formula & space group & method & theoretical Eg^dir [eV] & theoretical Eg (with SOC) [eV] \\
\hline
Sr₂ScInSe₅ & Cmc2₁ & DFT-HSE06 & 2.31 & 2.21 \\
Cu2MnSnSe2S2 & C2 & DFT-HSE06 & 1.09 & 1.09 \\